{"formula": "hexagonal Hf3FeAl3Si2", "sg": "#189", "xc": "r2SCAN meta-GGA", "distance to the convex hull [meV/atom]": 60, "E_coh [eV atom⁻¹]": 5.43, "density of states at the Fermi energy [per eV per atom]": 0.55, "γ_band [mJ/(mol K²)]": 11.61, "volumetric mass density [g/cm³]": 8.38, "formation enthalpy with spin-orbit coupling [eV atom⁻¹]": -0.565}
{"formula": "tetragonal LaHfGe", "sg": "#139", "xc": "r2SCAN meta-GGA", "distance to the convex hull [meV/atom]": 64, "E_coh [eV atom⁻¹]": 5.41, "density of states at the Fermi energy [per eV per atom]": 0.52, "γ_band [mJ/(mol K²)]": 3.66, "volumetric mass density [g/cm³]": 8.43, "formation enthalpy with spin-orbit coupling [eV atom⁻¹]": -0.684}